Computed values

HSE06 predicts that IrAc2LiO6 (space group R-3) has a largest absolute integrated magnetization in any Ir atomic sphere of 0.92 μ_B and a largest absolute integrated magnetization in any O atomic sphere of 0.11 μ_B.
HSE06 predicts that BiO2 (bismuth dioxide) (space group R3m) has a largest absolute integrated magnetization in any O atomic sphere of 0.37 μ_B.
HSE06 gives FeCaF6 (space group P-1) a largest absolute integrated magnetization in any Fe atomic sphere of 3.27 μ_B and a largest absolute integrated magnetization in any F atomic sphere of 0.12 μ_B.
HSE06 predicts that NiCuTe3 (space group Cmc2_1) has a largest absolute integrated magnetization in any Ni atomic sphere of 1.08 μ_B.